DFT results

hexagonal SrY<sub>2</sub>Zn<sub>6</sub> (space group P6/mmm) by r²SCAN -> real permittivity ε′ at 633 nm -8.3, absorptive part ε<sub>2</sub> of the complex permittivity for 633 nm light 8.2
tetragonal Ca<sub>2</sub>Ag<sub>6</sub>P<sub>5</sub> (space group I4/mmm) by r²SCAN -> real permittivity ε′ at 633 nm 5.0, absorptive part ε<sub>2</sub> of the complex permittivity for 633 nm light 9.3